DFT results

Calculations on SrPt2O6 (space group P-31m) (at 300 K) with r²SCAN yield a phonon frequency below which 50% of the heat is carried of 62 1/cm and a phonon frequency below which 90% of the heat is carried of 181 1/cm.
With r²SCAN+rVV10, we obtain for C18H12Br2MnN6 (space group P-1, no. 2) a magnetic transition temperature from mean-field theory (MFT) of 6.2 K, a Curie–Weiss θ of -6.4 K, a spin-wave bandwidth of 0.24 meV and a maximum magnon propagation speed of 0.18 km/s.
Calculations on Al on Hf's site next to S on O's site in monoclinic HfO2 (space group P21/c) with r²SCAN (remark: Al_Hf–S_O(+7) has rearranged away from the named sites; the host may rearrange around Al_Hf–S_O(+7); Al_Hf–S_O(+7) may not be converged; a level of Al_Hf–S_O may be missing) yield a metastable (7+/6+) defect level above the top of the valence band of 0.36 eV.
Calculations on BaO7Si2Zn2 (space group Cmcm, no. 63) (at a temperature of 600 K) with r²SCAN yield a phonon frequency below which 50% of the heat is carried of 49 1/cm and a phonon frequency below which 90% of the heat is carried of 154 1/cm.
Calculations on BaO6SbV (space group P-31c, no. 163) with r²SCAN yield an optical dielectric constant of 4.32, a lattice contribution to the static dielectric constant of 20.5, an optical refractive index of 2.08, a n_max − n_min of 0.342, a sub-gap reflectivity R of 0.123 and an optical polarizability of 16.8 Å³ per formula unit.
Calculations on Cr2NaO8Tl3 (space group P-3m1, no. 164) with r²SCAN yield an energy above the convex hull of 0.0 meV atom⁻¹, an energy of cohesion of 4.33 eV/atom, a crystal density of 6.30 g/cm^3 and a formation energy E_f calculated with spin–orbit coupling (SOC) of -1.642 eV/atom.
With r²SCAN+rVV10, we obtain for Ba2MgBiSb (space group Cmc21) (at 600 K) an a-axis lattice thermal conductivity of a single 100 nm grain of 0.85 W/(m K), a lattice thermal conductivity κ_L of an individual 100 nm crystallite along the b axis of 0.46 W/(m K) and a lattice contribution to the thermal conductivity along c within one grain of size 100 nm of 0.62 W/(m K).
With r²SCAN with HSE06 band edges, we obtain for Mg_Sc in scandium tantalate (ScTaO4) (space group Pnc2, no. 30) (in the growth limit that most favours this defect) (remark: further charges may be stable) a formation energy in the +1 charge state with the Fermi level at the valence band maximum of 0.98 eV, a formation energy in the 0 charge state with the Fermi level at the valence band maximum of 1.77 eV and a formation energy in the -1 charge state with the Fermi level at the valence band maximum of 2.74 eV.
With r²SCAN, we obtain for Au8CuGa2 (space group C2/m, no. 12) a gallium 4p occupation number per atom of 2.3 and a normalized first moment of the occupied Ga 4p projected density of states about E_F of -3.96 eV.
With r²SCAN, we obtain for LiBH3 (space group C2/m) an energy above the convex hull of 10 meV atom⁻¹, an energy of cohesion of 3.33 eV/atom and a crystal density of 0.95 g/cm^3.
With r²SCAN, we obtain for GaHf4Zn3 (space group Pmm2, no. 25) a ⟨V_Bader⟩(Hf) of 17.2 Å³, a ⟨V_Bader⟩(Zn) of 18.7 Å³ and a ⟨V_Bader⟩(Ga) of 20.3 Å³.
With the study of doping limits (r²SCAN, against HSE06's band edges), we obtain for AgInSTe (space group Cc, no. 9) a p-type dopability limit above the valence band edge of 0.08 eV, an n-type doping limit below the CBM of -0.09 eV and a larger of the n-type and p-type doping limits of 0.08 eV.